Computed values

r²SCAN with HSE06 band edges predicts that Ga(Sn) in scrutinyite-type tin(IV) oxide (remark: further charges may be stable) has a (0/1−) defect level above the top of the valence band of 1.36 eV and a (0/1−) defect level below the bottom of the conduction band of 1.77 eV.